When ScN (Fm-3m) is measured, the linear thermal expansion coefficient is 8.4 10⁻⁶/K (face-centred cubic, 293 to 1343 K). According to fully quasi-harmonic phonons in HSE06 (with r²SCAN's k-mesh correction), B1 scandium(III) nitride has an α_V/3 (300 K, full QHA, HSE06) of 8.1 10⁻⁶/K.
Experimentally, HfO2 (phase not stated) has a linear thermal expansion coefficient of 6.5 10⁻⁶/K. At the fully quasi-harmonic phonons in HSE06 (with r²SCAN's k-mesh correction) level, HfO₂ (hafnium(IV) oxide) (Pbca, no. 61) shows an α_V/3 (300 K, full QHA, HSE06) of 5.5 10⁻⁶/K.